Task: estimate the r2SCAN meta-GGA result for CuGaTeS (Cc).
Answer: clamped-ion permittivity ε<sub>∞</sub> computed with the r2SCAN functional 9.73

Q: What does r2SCAN meta-GGA give for orthorhombic lanthanum dititanate (No. 36)?
A: The clamped-ion permittivity ε<sub>∞</sub> computed with the r2SCAN functional is 5.15.